Calculated properties

r²SCAN+rVV10 gives Ba1 Se4 Sn1 Sr2 (space group Imma) an average Bader volume of Ba of 26.8 Å3, an average Bader volume of Sr of 19.8 Å3, an average Bader volume of Sn of 26.2 Å3 and an average Bader volume of Se of 39.2 Å3. r2SCAN predicts that SrY(BO3)2 (space group R-3) has an average Bader volume of Sr of 17.3 Å3, an average Bader volume of Y of 12.5 Å3, an average Bader volume of B of 1.6 Å3 and an average Bader volume of O of 16.7 Å3. r²SCAN+rVV10 gives K1 Pa1 Rb2 Se4 (space group P2/m) an average Bader volume of Rb of 30.0 Å3, an average Bader volume of K of 20.7 Å3, an average Bader volume of Pa of 20.8 Å3 and an average Bader volume of Se of 41.1 Å3. r2SCAN gives Rh1 Ta3 Ti2 (space group C2/m) an average Bader volume of Ti of 11.1 Å3, an average Bader volume of Ta of 19.1 Å3 and an average Bader volume of Rh of 20.9 Å3. r²SCAN+rVV10 gives TaNi2Sb2 (space group Pnma) an average Bader volume of Ta of 13.7 Å3, an average Bader volume of Ni of 13.2 Å3 and an average Bader volume of Sb of 27.7 Å3. r2SCAN gives As4 Ni2 Pd2 Ti2 Zr1 (space group Pm) an average Bader volume of Zr of 13.9 Å3, an average Bader volume of Ti of 10.4 Å3, an average Bader volume of Ni of 12.6 Å3, an average Bader volume of Pd of 18.2 Å3 and an average Bader volume of As of 20.6 Å3. r²SCAN+U gives F6 Na1 U1 (space group Fm-3m) an average Bader volume of Na of 8.2 Å3, an average Bader volume of U of 15.7 Å3 and an average Bader volume of F of 18.0 Å3. r2SCAN predicts that Ag1 Pd1 V3 (space group I4mm) has an average Bader volume of V of 12.4 Å3, an average Bader volume of Pd of 17.9 Å3 and an average Bader volume of Ag of 18.0 Å3.